With SevenNet-l3i5 (machine-learned potential), we obtain for Ta3AlC [No. 221] an enthalpy of formation of -0.36 eV/atom.
Calculations on La3AlCl3 [No. 221] (spin-restricted) with r2SCAN meta-GGA yield a modulus of elasticity in shear of 26.8 GPa and a Young's modulus of elasticity of 67.1 GPa.